Computed values

Q: What does r2SCAN+rVV10 give for orthorhombic Sr2AlSnSe5 (Cmc21)?
A: The energy above the ground-state hull is 40 meV atom⁻¹, the atomisation energy per atom is 4.19 eV atom⁻¹, the density of states at the Fermi level is 0.28 per eV per atom, the Sommerfeld parameter γ from the bare DOS at EF is 5.85 mJ/(mol K²), the crystallographic density Dx is 4.97 g/cm^3 and the heat of formation with spin-orbit effects included is -1.451 eV atom⁻¹.

Q: What does r²SCAN give for ScV2O4 (I41/amd)?
A: The energy above the ground-state hull is 34 meV atom⁻¹, the atomisation energy per atom is 6.48 eV atom⁻¹, the density of states at the Fermi level is 0.15 per eV per atom, the Sommerfeld parameter γ from the bare DOS at EF is 2.45 mJ/(mol K²) and the crystallographic density Dx is 4.45 g/cm^3.

Task: estimate the PET-MAD, harmonic, on a structure that the potential relaxed and DFT didn't result for CuPtSe2 (P21/m).
Answer: edge ratio ν_high/ν_low of the lowest-lying vibrational band gap predicted by an ML potential (1 for a gapless spectrum) 1, ZPE (MLIP) 29.0 meV atom⁻¹ and vibrational entropy at 298 K from a machine-learning potential 140.4 J/(mol K)

Q: What does r²SCAN give for Zr2PtAl (Amm2)?
A: The energy above the ground-state hull is 95 meV atom⁻¹, the atomisation energy per atom is 5.96 eV atom⁻¹, the density of states at the Fermi level is 0.95 per eV per atom, the Sommerfeld parameter γ from the bare DOS at EF is 8.96 mJ/(mol K²), the crystallographic density Dx is 8.64 g/cm^3 and the heat of formation with spin-orbit effects included is -0.798 eV atom⁻¹.

Q: What does r²SCAN give for tetragonal Ba3Cu2 (P4/mbm)?
A: The energy above the ground-state hull is 82 meV atom⁻¹, the atomisation energy per atom is 2.73 eV atom⁻¹, the density of states at the Fermi level is 0.57 per eV per atom, the Sommerfeld parameter γ from the bare DOS at EF is 6.75 mJ/(mol K²) and the crystallographic density Dx is 4.90 g/cm^3.

Task: estimate the r²SCAN result for orthorhombic SrGeOS2 (P212121).
Answer: heat capacity at 50 K and constant volume 32.0 J/(mol K), heat capacity at 100 K and constant volume 63.5 J/(mol K), heat capacity at 200 K and constant volume 93.0 J/(mol K), heat capacity at 298 K and constant volume 106.0 J/(mol K), heat capacity at 600 K and constant volume 119.0 J/(mol K) and heat capacity at 1000 K and constant volume 122.5 J/(mol K)

Q: What does r2SCAN+rVV10 give for orthorhombic Mg6RhBi2 (Immm)?
A: The energy above the ground-state hull is 61 meV atom⁻¹, the atomisation energy per atom is 2.68 eV atom⁻¹, the density of states at the Fermi level is 0.28 per eV per atom, the Sommerfeld parameter γ from the bare DOS at EF is 5.85 mJ/(mol K²), the crystallographic density Dx is 4.92 g/cm^3 and the heat of formation with spin-orbit effects included is -0.244 eV atom⁻¹.

Q: What does r²SCAN give for Sc6Au5In (Immm)?
A: The energy above the ground-state hull is 14 meV atom⁻¹, the atomisation energy per atom is 4.44 eV atom⁻¹, the density of states at the Fermi level is 0.59 per eV per atom, the Sommerfeld parameter γ from the bare DOS at EF is 16.7 mJ/(mol K²), the crystallographic density Dx is 9.55 g/cm^3 and the heat of formation with spin-orbit effects included is -0.827 eV atom⁻¹.

Task: estimate the r²SCAN result for monoclinic Nb2FeSi2 (C2/m).
Answer: energy above the ground-state hull 48 meV atom⁻¹, atomisation energy per atom 5.93 eV atom⁻¹, density of states at the Fermi level 0.50 per eV per atom, Sommerfeld parameter γ from the bare DOS at EF 5.95 mJ/(mol K²) and crystallographic density Dx 6.91 g/cm^3

Q: What does r²SCAN give for monoclinic Ba3In8Al3 (C2/m)?
A: The energy above the ground-state hull is 88 meV atom⁻¹, the atomisation energy per atom is 2.96 eV atom⁻¹, the density of states at the Fermi level is 0.41 per eV per atom, the Sommerfeld parameter γ from the bare DOS at EF is 13.6 mJ/(mol K²) and the crystallographic density Dx is 5.93 g/cm^3.

Q: What does r²SCAN give for tetragonal Hf5Ru4Ir (P4/mmm)?
A: The energy above the ground-state hull is 22 meV atom⁻¹, the atomisation energy per atom is 7.29 eV atom⁻¹, the density of states at the Fermi level is 0.30 per eV per atom, the Sommerfeld parameter γ from the bare DOS at EF is 7.2 mJ/(mol K²), the crystallographic density Dx is 14.58 g/cm^3 and the heat of formation with spin-orbit effects included is -0.890 eV atom⁻¹.

Q: What does r²SCAN give for orthorhombic ScTaRu (Cmcm)?
A: The energy above the ground-state hull is 50 meV atom⁻¹, the atomisation energy per atom is 6.52 eV atom⁻¹, the density of states at the Fermi level is 0.81 per eV per atom, the Sommerfeld parameter γ from the bare DOS at EF is 5.76 mJ/(mol K²), the crystallographic density Dx is 10.47 g/cm^3 and the heat of formation with spin-orbit effects included is -0.426 eV atom⁻¹.